{"formula": "ordered Hg₀.₂₅Zn₀.₇₅O", "sg": "Pmn2₁", "xc": "r2SCAN meta-GGA", "remark": "without LO-TO splitting", "highest phonon wavenumber at q = 0 (without LO–TO splitting) [cm^-1]": 541}
{"formula": "Zn₂HfLa", "sg": "P4/mmm", "xc": "r2SCAN meta-GGA", "Im ε_inter at ħω = 0.5 eV": 31, "Im ε_inter at ħω = 0.75 eV": 31, "Im ε_inter at ħω = 1 eV": 35, "Im ε_inter at ħω = 1.25 eV": 34, "Im ε_inter at ħω = 1.5 eV": 30, "Im ε_inter at ħω = 2 eV": 19}